DFT results

hexagonal iridium trisilicide (space group P6$_3$mc) was studied in revTPSS, where its unit cell volume (Z = 2) equals 121.0 Å³. monoclinic NbScSr$_4$Se$_8$ (space group C2/m) was studied in GGA-PBE, where its volume of the conventional unit cell equals 822.9 Å³ and its number of formula units Z equals 2. triclinic V$_4$Ta$_2$O$_9$ (space group P$\bar{1}$) was studied in r2SCAN+U, where its cell volume V equals 335.1 Å³, its number of formula units Z equals 2 and its volume per atom equals 11.17 Å³. Within r²SCAN, trigonal RuFeHfSr$_3$O$_9$ (space group P3m1) is found to have a conventional cell volume of 183.4 Å³ and a number of atoms in the cell of 15.